First-principles data

- wurtzite InP (P6₃mc): SCAN+rVV10 unit cell volume 101.3 Å³, number of formula units Z 2
- Au₂PdSn (R3m): PET-OMAD-S (machine-learned potential) volume of the unit cell (hexagonal axes, 12 atoms) 233.6 Å³, volume per atom 19.47 Å³
- Zr3C2N (P-3m1): r²SCAN unit-cell volume (Z = 1) 76.55 Å³, volume per atom 12.76 Å³
- W₂Co₂CuAl₃ (Pmmm): PBE unit-cell volume 107.7 Å³, number of atoms in the cell 8, volume per atom 13.46 Å³
- BaZrAl₄Si₄ (P2/m): PBE volume of the unit cell (Z = 1) 210.1 Å³
- CsNa₂Ni₂F₇ (I4/mmm): PBE+U unit cell volume (24 atoms) 341.0 Å³, volume per atom 14.21 Å³
- Ti₂CrIr₅ (Pbam): r²SCAN volume of the conventional unit cell 228.6 Å³, number of formula units Z 2
- CsRhSeS (R3m): MACE-MPA-0 (machine-learned potential) conventional cell volume (hexagonal axes, Z = 3) 296.0 Å³